Q: What does DFT (r2SCAN) give for La₂CuPdO₆ [P2₁/c]?
A: The density is 7.34 g cm⁻³.

Task: estimate the r2SCAN+rVV10 result for amorphous germanium-antimony-tellurium-sulfur (24 at.% Ge, 36 at.% Sb, 26 at.% Te and 14 at.% S) (remark: a learned potential made the glass).
Answer: density 5.41 g cm⁻³

Q: What does r2SCAN+rVV10 give for amorphous germanium-antimony-tellurium (38 at.% Ge, 8 at.% Sb and 54 at.% Te) (remark: a learned potential made the glass)?
A: The density is 5.562 g cm⁻³, the Young modulus is 24.584 GPa, the average CN is 2.872, the average bond distance is 2.752 Å and the formation energy E_f is 0.059 eV per atom.

Task: estimate the DFT (PBEsol) result for Hf₈V [I4/mmm].
Answer: density 13.36 g cm⁻³, average nearest-neighbor distance 2.908 Å, unit cell dimension a 10.85 Å, unit-cell parameter c 3.122 Å and avg. 1NN shell distance (Hf site) 3.126 Å